First-principles data

Q: What does r2SCAN+rVV10 give for monoclinic C₈H₁₆MnN₆O₈ (P2₁/c, #14)?
A: The saturation magnetization is 0.15 T.

Q: What does PBEsol give for tetragonal TlAlP₂ (I4̄2d, #122)?
A: The lowest optical phonon frequency at Γ (imaginary shown as negative) is 52.73 1/cm.

Task: estimate the r²SCAN result for the 119Sn Mössbauer spectrum of Ga4Sn (I4/mmm).
Answer: δ_IS (Sn, rel. to CaSnO₃ or SnO₂) 3.23 mm/s, nuclear quadrupole splitting of Sn 0.17 mm/s, electric field gradient V_zz at Sn -2.08 ×10²¹ V/m² and EFG asymmetry parameter η at the Sn site 0.00

Q: What does SevenNet-0 (machine-learned potential) give for cubic TaZr₃N (Pm3̄m, #221)?
A: The V/N is 18.8 Å³/atom.